triclinic HfZr3O8 (P-1) was studied in r²SCAN, where its crystal density equals 6.84 g/cc, its energy relative to the most stable decomposition products equals 0 meV per atom and its atomization energy per atom equals 7.60 eV/atom. The (010) surface of YCu2 (Imma) was studied in r²SCAN, where its surface energy σ equals 1.35 J/m2. tetragonal LaCuSb2 (P4/nmm) was studied in BEEF-vdW, where its atomic volume equals 25.5 Å3/atom. Within a learned potential, amorphous Ge21Se64.8S14.2 (at.%) is found to have a density (d) of 3.681 g/cc, a number density of 31.240 atoms/nm³ and a mean coordination number (MCN) of 2.424.